Simulation summary

1. Sr$_2$NbZrO$_6$ (P4/mmm, no. 123): PBEsol volume of the conventional unit cell 134.7 Å³, number of atoms in the cell 10